YScIn in P6_3/mmc, No. 194 was studied in r²SCAN, where its magnon band width equals 523 meV.